* Cu2MgSiSe3S (Cm, #8), electrons in the conduction band: r2SCAN+SOC 900 K Seebeck coefficient when doped to 1e+18 carriers per cubic centimeter -447 μV K⁻¹, 900 K Seebeck coefficient when doped to 1e+19 carriers per cubic centimeter -257 μV K⁻¹, 900 K Seebeck coefficient when doped to 1e+20 carriers per cubic centimeter -127 μV K⁻¹